Computed values

At the r2SCAN level, RaY2Si2S8 in Cc shows an energy above hull of 6 meV/atom, a cohesive energy of 4.97 eV/atom, a density of 3.76 g/cm³ and a formation energy with spin-orbit coupling of -1.684 eV/atom.